PBEsol predicts that Zr2CS MAX phase (P63/mmc) has a unit-cell volume (8 atoms) of 120.1 Å³.
r²SCAN gives Cd2GeP4Si (I-4, No. 82) a unit-cell volume of 349.4 Å³ and a number of atoms in the cell of 16.
PET-OMAD-S (machine-learned potential) predicts that MgTiIrAl (F-43m) has a unit-cell volume of 239.4 Å³ and a number of formula units Z of 4.
HSE06 gives Ca2CrO4 (Pbam, No. 55) a unit-cell volume of 163.8 Å³, a number of formula units Z of 2 and a volume per atom of 11.70 Å³.
MACE-MPA-0 (machine-learned potential) predicts that hexagonal La2O2S has a unit-cell volume (5 atoms) of 99.53 Å³.
PBEsol predicts that CoNi2Pt (P4/mmm, No. 123) has a unit-cell volume (4 atoms) of 46.85 Å³.
PBEsol gives PtV6Zn (Pm-3, No. 200) a unit-cell volume (8 atoms) of 105.8 Å³.
r²SCAN gives Br2CsIPb (P4/mmm, No. 123) a unit-cell volume (Z = 1) of 224.2 Å³.
r²SCAN gives B4HfInMg2 (P-6m2, No. 187) a unit-cell volume (8 atoms) of 102.1 Å³ and a volume per atom of 12.76 Å³.
PBEsol+D4 gives AlGaSb2 (P2/m, No. 10) a unit-cell volume of 229.3 Å³ and a number of formula units Z of 2.
rigid-ion Morse (force field) gives cubic O3SnSr a unit-cell volume (Z = 1) of 67.32 Å³.
PBEsol predicts that Br6RbScZn (P312, No. 149) has a unit-cell volume of 303.8 Å³ and a number of atoms in the cell of 9.